First-principles data

crystal, case, functional, metastable (4+/3+) charge transition level above the VBM [eV], metastable (3+/2+) charge transition level above the VBM [eV], metastable (2+/1+) charge transition level above the VBM [eV], metastable (1+/0) charge transition level above the VBM [eV]
m-zirconium oxide, F–N defect pair (F_O–N_O), DFT (r2SCAN), 0.37, 1.03, 0.92, 0.68